Formula & Symmetry & Case & Method & Remark & Result \\
\hline
silver fluorosulfate (AgSO$_{3}$F) & P2$_{1}$, no. 4 & O vacancy (V$_{\mathrm{O}}$), 2a site, fractional coordinates 0.22, 0.62, 0.89, growth limit where the defect forms most readily & r2SCAN with HSE06 band edges & further charges may be stable & E$_{f}$(q = 0, E$_{F}$ = E$_{VBM}$) 0.59 eV \\
dimagnesium carbide (Mg$_{2}$C) & Fm-3m, no. 225 & Mg-site Cu (Cu$_{\mathrm{Mg}}$), at the chemical potential limit most favorable to the defect & r2SCAN with HSE06 band edges & further charges may be stable & E$_{f}$(q = -1, E$_{F}$ = E$_{VBM}$) 2.54 eV \\
SrY2O4 & Cmcm & La on Sr's site, in the growth that favours it most & r2SCAN with HSE06 band edges & - & E$_{f}$(q = +1, E$_{F}$ = E$_{VBM}$) -4.28 eV; E$_{f}$(q = 0, E$_{F}$ = E$_{VBM}$) 0.39 eV \\
LaBi3Te6 & P21/m & Bi on La's site, in the growth that favours it most & r2SCAN+rVV10 with HSE06 band edges & further charges may be stable & E$_{f}$(q = +2, E$_{F}$ = E$_{VBM}$) 0.70 eV; E$_{f}$(q = 0, E$_{F}$ = E$_{VBM}$) 0.24 eV \\
HgZn$_{3}$Se$_{4}$ & Pmn2$_{1}$, no. 31 & antisite Zn on the Hg sublattice (Zn$_{\mathrm{Hg}}$), at the chemical potential limit most favorable to the defect & r2SCAN+rVV10 with HSE06 band edges & - & E$_{f}$(q = 0, E$_{F}$ = E$_{VBM}$) 0.01 eV \\
La$_{3}$CuGeS$_{7}$ & P6$_{3}$, no. 173 & Ge-site Al (Al$_{\mathrm{Ge}}$), at the chemical potential limit most favorable to the defect & r2SCAN with HSE06 band edges & further charges may be stable & E$_{f}$(q = +1, E$_{F}$ = E$_{VBM}$) 0.76 eV; E$_{f}$(q = 0, E$_{F}$ = E$_{VBM}$) 0.32 eV; E$_{f}$(q = -1, E$_{F}$ = E$_{VBM}$) 0.74 eV \\
Bi$_{2}$MgO$_{4}$ & C2/m, no. 12 & O vacancy (V$_{\mathrm{O}}$), 4i site, fractional coordinates 0.38, 0, 0.55, growth regime where this defect forms most readily & r2SCAN with HSE06 band edges & further charges may be stable & E$_{f}$(q = +2, E$_{F}$ = E$_{VBM}$) -3.12 eV; E$_{f}$(q = 0, E$_{F}$ = E$_{VBM}$) 1.91 eV \\
walstromite (BaCa$_{2}$Si$_{3}$O$_{9}$) & - & interstitial H atom (H$_{\mathrm{i}}$), at the chemical potential limit most favorable to the defect & r2SCAN with HSE06 band edges & - & E$_{f}$(q = +1, E$_{F}$ = E$_{VBM}$) -1.80 eV; E$_{f}$(q = -1, E$_{F}$ = E$_{VBM}$) 6.57 eV \\
barium antimonate (BaSb$_{2}$O$_{6}$) & P-31m, no. 162 & O-site C (C$_{\mathrm{O}}$), at the chemical potential limit most favorable to the defect & r2SCAN with HSE06 band edges & further charges may be stable & E$_{f}$(q = -2, E$_{F}$ = E$_{VBM}$) 14.04 eV \\
hexagonal gallium(III) sulfide & P6$_{1}$, no. 169 & Ga-site Sm (Sm$_{\mathrm{Ga}}$), 6a site, fractional coordinates 0.01, 0.33, 0, growth limit where the defect forms most readily & r2SCAN with HSE06 band edges & - & E$_{f}$(q = +1, E$_{F}$ = E$_{VBM}$) 1.17 eV; E$_{f}$(q = 0, E$_{F}$ = E$_{VBM}$) 1.50 eV; E$_{f}$(q = -1, E$_{F}$ = E$_{VBM}$) 4.64 eV; E$_{f}$(q = -2, E$_{F}$ = E$_{VBM}$) 7.25 eV \\
fibrous red phosphorus & P-1, no. 2 & substitutional S (S$_{\mathrm{P}}$), 2i site, fractional coordinates 0.29, 0.37, 0.33, growth regime where this defect forms most readily & r2SCAN+rVV10 with HSE06 band edges & - & E$_{f}$(q = +1, E$_{F}$ = E$_{VBM}$) 0.03 eV; E$_{f}$(q = 0, E$_{F}$ = E$_{VBM}$) 0.81 eV; E$_{f}$(q = -1, E$_{F}$ = E$_{VBM}$) 2.54 eV \\
rutile tin dioxide & - & Sn-site Ni (Ni$_{\mathrm{Sn}}$), at the chemical potential limit most favorable to the defect & r2SCAN with HSE06 band edges & - & E$_{f}$(q = 0, E$_{F}$ = E$_{VBM}$) 2.14 eV; E$_{f}$(q = -1, E$_{F}$ = E$_{VBM}$) 4.13 eV; E$_{f}$(q = -2, E$_{F}$ = E$_{VBM}$) 6.67 eV \\